{"compound": "hexagonal AlTe", "space_group": "P6_3/mmc, no. 194", "system": "temperature: 300 K", "method": "r²SCAN+rVV10", "median speed (heat carriers along the best direction) [km/s]": 1.6, "median lifetime (heat carriers along the best direction) [ps]": 48}
{"compound": "Sc3CrS6", "space_group": "R-3", "method": "r²SCAN and HSE06", "strongest infrared line [cm-1]": 281, "strongest infrared line's intensity [km/mol]": 1696, "total infrared intensity [km/mol]": 7546, "highest polar longitudinal frequency [cm-1]": 409}
{"compound": "Ni5CoTe12", "space_group": "C2/m", "method": "r²SCAN+rVV10", "volume [Å³ per atom]": 23.3}
{"compound": "scheelite-type SrMoO4", "system": "biaxial ε_∥ = +1.5%, (100) plane", "lab value": "unstrained SrMoO4 (I41/a): refractive index 1.91 (at 589 nm)", "method": "DFT (PBEsol)", "lowest optical phonon at the zone centre (negative if imaginary) [cm⁻¹]": 88.72, "mean electronic relative permittivity": 3.698, "long-wavelength refractive index (mean over directions)": 1.923}